## bcc Li(110)/hexagonal VB<sub>2</sub>(10-11)
r2SCAN+rVV10 results
ideal work of separation (W<sub>sep</sub>): 2.35 J m⁻²
minimum atom–atom distance between film and substrate: 2.21 Å
contact potential across the interface: -1.40 eV

## fcc Pt(100)/hexagonal Ti(10-11), lattice match 3
r2SCAN+rVV10 results
ideal work of separation (W<sub>sep</sub>): 6.84 J m⁻²
minimum atom–atom distance between film and substrate: 2.46 Å
contact potential across the interface: 1.78 eV